Calculated properties

Formula	Space group	System	measured	Functional	Result
rhombohedral PbLa$_{3}$O$_{6}$	R-3	element: Pb	-	r²SCAN, harmonic	r2SCAN ratio of the top to the bottom of the first phonon gap (1 if gapless) 1.03; zero-point energy (r2SCAN) 46.2 meV/atom; DFT (r2SCAN) vibrational entropy at T = 298 K 270 J/(mol K); Pb phonon band center from r2SCAN 104 cm-1; average force constant of the Pb atoms from the r2SCAN meta-GGA 201 N/m; 1D u$_{rms}$(Pb) at 0 K (r2SCAN) 0.033 Å
double perovskite strontium magnesium tungstate (Sr2MgWO6)	I4/m	-	-	r²SCAN, harmonic	r2SCAN ratio of the top to the bottom of the first phonon gap (1 if gapless) 1.15; zero-point energy (r2SCAN) 62.2 meV/atom; DFT (r2SCAN) vibrational entropy at T = 298 K 220 J/(mol K)
orthorhombic TiGe	Pnma	-	-	r²SCAN, harmonic	r2SCAN ratio of the top to the bottom of the first phonon gap (1 if gapless) 1; zero-point energy (r2SCAN) 39.0 meV/atom; DFT (r2SCAN) vibrational entropy at T = 298 K 54.8 J/(mol K)
monoclinic VSbO$_{5}$	Cc	-	-	r²SCAN, harmonic	r2SCAN ratio of the top to the bottom of the first phonon gap (1 if gapless) 1.03; zero-point energy (r2SCAN) 73.4 meV/atom; DFT (r2SCAN) vibrational entropy at T = 298 K 144.9 J/(mol K)
hexagonal ThAg$_{2}$	P6/mmm	-	-	r²SCAN, harmonic	r2SCAN ratio of the top to the bottom of the first phonon gap (1 if gapless) 1; zero-point energy (r2SCAN) 17.5 meV/atom; DFT (r2SCAN) vibrational entropy at T = 298 K 140.4 J/(mol K)
tetragonal LaAuTl$_{2}$	I4/mmm	-	-	r²SCAN, harmonic	r2SCAN ratio of the top to the bottom of the first phonon gap (1 if gapless) 1.34; zero-point energy (r2SCAN) 12.1 meV/atom; DFT (r2SCAN) vibrational entropy at T = 298 K 225.6 J/(mol K)
BaAgIn4	Cmcm	element: In	-	r²SCAN, harmonic	r2SCAN ratio of the top to the bottom of the first phonon gap (1 if gapless) 1; zero-point energy (r2SCAN) 15.5 meV/atom; DFT (r2SCAN) vibrational entropy at T = 298 K 302.4 J/(mol K); In phonon band center from r2SCAN 80 cm-1; average force constant of the In atoms from the r2SCAN meta-GGA 51 N/m
hexagonal YAu$_{2}$Zn$_{3}$	P6/mmm	element: Zn	-	r²SCAN, harmonic	r2SCAN ratio of the top to the bottom of the first phonon gap (1 if gapless) 1.16; zero-point energy (r2SCAN) 21.5 meV/atom; DFT (r2SCAN) vibrational entropy at T = 298 K 257.4 J/(mol K); Zn phonon band center from r2SCAN 131 cm-1; average force constant of the Zn atoms from the r2SCAN meta-GGA 81 N/m; 1D u$_{rms}$(Zn) at 0 K (r2SCAN) 0.0521 Å
orthorhombic Er$_{3}$O$_{4}$Cl	Cmcm	-	-	r²SCAN, harmonic	r2SCAN ratio of the top to the bottom of the first phonon gap (1 if gapless) 1.19; zero-point energy (r2SCAN) 54.1 meV/atom; DFT (r2SCAN) vibrational entropy at T = 298 K 203.2 J/(mol K)
Sr3Ga2O6	I4/mmm	-	-	r²SCAN, harmonic	r2SCAN ratio of the top to the bottom of the first phonon gap (1 if gapless) 1; zero-point energy (r2SCAN) 54.0 meV/atom; DFT (r2SCAN) vibrational entropy at T = 298 K 254 J/(mol K)
orthorhombic Pd$_{2}$Te	Pnma	-	-	r²SCAN+rVV10, harmonic	r2SCAN ratio of the top to the bottom of the first phonon gap (1 if gapless) 1; zero-point energy (r2SCAN) 21.7 meV/atom; DFT (r2SCAN) vibrational entropy at T = 298 K 127.8 J/(mol K)
tetragonal AgIn$_{2}$AsTe$_{2}$	I-4m2	-	-	r²SCAN, harmonic	r2SCAN ratio of the top to the bottom of the first phonon gap (1 if gapless) 1.08; zero-point energy (r2SCAN) 21.2 meV/atom; DFT (r2SCAN) vibrational entropy at T = 298 K 273.0 J/(mol K)
triclinic Y$_{16}$PdAl$_{15}$O$_{48}$	P-1	-	-	harmonic phonons (r²SCAN, with PBEsol+U's Born charges)	r2SCAN ratio of the top to the bottom of the first phonon gap (1 if gapless) 1; zero-point energy (r2SCAN) 74.0 meV/atom; DFT (r2SCAN) vibrational entropy at T = 298 K 1256 J/(mol K); constant-volume heat capacity at 298 K (r2SCAN, harmonic approximation) 1456 J/(mol K)
periclase (magnesia) (MgO)	-	-	standard entropy 26.94 J/(mol K) (298.15 K)	r²SCAN, harmonic	r2SCAN ratio of the top to the bottom of the first phonon gap (1 if gapless) 1; zero-point energy (r2SCAN) 74.8 meV/atom; DFT (r2SCAN) vibrational entropy at T = 298 K 26.8 J/(mol K); volumetric heat capacity at 298 K in the harmonic approximation (r2SCAN) 3.27 MJ/(m³·K)
orthorhombic BaInAs	Pnma	-	-	r²SCAN+rVV10, harmonic	r2SCAN ratio of the top to the bottom of the first phonon gap (1 if gapless) 1.14; zero-point energy (r2SCAN) 19.7 meV/atom; DFT (r2SCAN) vibrational entropy at T = 298 K 132.9 J/(mol K)
pyrite-type ZnSe2	Pa-3	-	-	r²SCAN+rVV10, harmonic	r2SCAN ratio of the top to the bottom of the first phonon gap (1 if gapless) 1.44; zero-point energy (r2SCAN) 25.5 meV/atom; DFT (r2SCAN) vibrational entropy at T = 298 K 115.2 J/(mol K)
tetragonal Zr$_{2}$Sb	I4/mmm	-	-	r²SCAN, harmonic	r2SCAN ratio of the top to the bottom of the first phonon gap (1 if gapless) 1; zero-point energy (r2SCAN) 27.7 meV/atom; DFT (r2SCAN) vibrational entropy at T = 298 K 107.1 J/(mol K)
orthorhombic La$_{4}$As$_{3}$S	Cmmm	element: S	-	r²SCAN, harmonic	r2SCAN ratio of the top to the bottom of the first phonon gap (1 if gapless) 1.07; zero-point energy (r2SCAN) 24.6 meV/atom; DFT (r2SCAN) vibrational entropy at T = 298 K 304.8 J/(mol K); S phonon band center from r2SCAN 193 cm-1; average force constant of the S atoms from the r2SCAN meta-GGA 71 N/m; 1D u$_{rms}$(S) at 0 K (r2SCAN) 0.0535 Å
rhombohedral Rb$_{2}$ScSbSe$_{4}$	R-3m	-	-	r²SCAN, harmonic	r2SCAN ratio of the top to the bottom of the first phonon gap (1 if gapless) 1; zero-point energy (r2SCAN) 21.0 meV/atom; DFT (r2SCAN) vibrational entropy at T = 298 K 345.6 J/(mol K)
orthorhombic calcium hafnate (CaHfO3)	-	-	standard entropy 100.5 J/(mol K) (298 K)	r²SCAN, harmonic	r2SCAN ratio of the top to the bottom of the first phonon gap (1 if gapless) 1.2; zero-point energy (r2SCAN) 60.0 meV/atom; DFT (r2SCAN) vibrational entropy at T = 298 K 106.0 J/(mol K)
orthorhombic BaPd$_{2}$In$_{3}$	Cmcm	element: In	-	r²SCAN, harmonic	r2SCAN ratio of the top to the bottom of the first phonon gap (1 if gapless) 1; zero-point energy (r2SCAN) 19.4 meV/atom; DFT (r2SCAN) vibrational entropy at T = 298 K 268.8 J/(mol K); In phonon band center from r2SCAN 109 cm-1; average force constant of the In atoms from the r2SCAN meta-GGA 96 N/m; 1D u$_{rms}$(In) at 0 K (r2SCAN) 0.0413 Å
hexagonal YMgIn	P-62m	-	-	r²SCAN, harmonic	r2SCAN ratio of the top to the bottom of the first phonon gap (1 if gapless) 1.2; zero-point energy (r2SCAN) 27.2 meV/atom; DFT (r2SCAN) vibrational entropy at T = 298 K 110.1 J/(mol K)
chalcopyrite silver aluminium telluride (AgAlTe2)	-	-	-	r²SCAN+rVV10, harmonic	r2SCAN ratio of the top to the bottom of the first phonon gap (1 if gapless) 1.91; zero-point energy (r2SCAN) 26.9 meV/atom; DFT (r2SCAN) vibrational entropy at T = 298 K 166.4 J/(mol K)
cotunnite-type zirconium oxide (ZrO2)	-	-	ZrO2 (phase not stated): standard entropy 50.4 J/(mol K) (298 K)	r²SCAN, harmonic	r2SCAN ratio of the top to the bottom of the first phonon gap (1 if gapless) 1; zero-point energy (r2SCAN) 71.5 meV/atom; DFT (r2SCAN) vibrational entropy at T = 298 K 49.8 J/(mol K)
triclinic C$_{21}$N	P-1	-	-	r²SCAN+rVV10, harmonic	r2SCAN ratio of the top to the bottom of the first phonon gap (1 if gapless) 1; zero-point energy (r2SCAN) 172.8 meV/atom; DFT (r2SCAN) vibrational entropy at T = 298 K 128 J/(mol K)
hexagonal Sn$_{5}$W$_{8}$O$_{22}$	P6$_{3}$/m	element: Sn	-	r²SCAN, harmonic	r2SCAN ratio of the top to the bottom of the first phonon gap (1 if gapless) 1.12; zero-point energy (r2SCAN) 65.5 meV/atom; DFT (r2SCAN) vibrational entropy at T = 298 K 735 J/(mol K); Sn phonon band center from r2SCAN 123 cm-1; average force constant of the Sn atoms from the r2SCAN meta-GGA 143 N/m; 1D u$_{rms}$(Sn) at 0 K (r2SCAN) 0.0381 Å
double perovskite barium indium tantalate (Ba2InTaO6)	-	-	-	r²SCAN, harmonic	r2SCAN ratio of the top to the bottom of the first phonon gap (1 if gapless) 1.16; zero-point energy (r2SCAN) 53.8 meV/atom; DFT (r2SCAN) vibrational entropy at T = 298 K 251 J/(mol K); frequency of the octahedral tilting phonon from r2SCAN (imaginary values given as negative) 68 cm-1
tetragonal MoGeSi	P4/nmm	-	-	r²SCAN, harmonic	r2SCAN ratio of the top to the bottom of the first phonon gap (1 if gapless) 1; zero-point energy (r2SCAN) 48.0 meV/atom; DFT (r2SCAN) vibrational entropy at T = 298 K 69.9 J/(mol K)
RbK6Li5Ba5Zn6GeF36	Cm	-	-	r²SCAN, harmonic	r2SCAN ratio of the top to the bottom of the first phonon gap (1 if gapless) 1.03; zero-point energy (r2SCAN) 40.1 meV/atom; DFT (r2SCAN) vibrational entropy at T = 298 K 1758 J/(mol K)
cubic Ti$_{3}$AlC$_{4}$	Pm-3m	-	-	r²SCAN, harmonic	r2SCAN ratio of the top to the bottom of the first phonon gap (1 if gapless) 1; zero-point energy (r2SCAN) 78.6 meV/atom; DFT (r2SCAN) vibrational entropy at T = 298 K 108.8 J/(mol K)
tetragonal Nb$_{2}$S	P4/nmm	-	-	r²SCAN+D4, harmonic	r2SCAN ratio of the top to the bottom of the first phonon gap (1 if gapless) 1; zero-point energy (r2SCAN) 38.9 meV/atom; DFT (r2SCAN) vibrational entropy at T = 298 K 83.4 J/(mol K)
Na4Pd2O	P4/nmm	-	-	r²SCAN, harmonic	r2SCAN ratio of the top to the bottom of the first phonon gap (1 if gapless) 1; zero-point energy (r2SCAN) 32.8 meV/atom; DFT (r2SCAN) vibrational entropy at T = 298 K 231.0 J/(mol K)